Task: estimate the r²SCAN+rVV10 result for Ag₈Cd₃Sn₄WSe₁₂S₄ (space group Cm, monoclinic).
Answer: unit cell volume (64 atoms) 1704 Å³ and volume per atom 26.63 Å³

Q: What does r2SCAN give for Hf₂Ru₃Ga (space group P4/mmm, tetragonal)?
A: The unit cell volume (Z = 1) is 94.44 Å³ and the volume per atom is 15.74 Å³.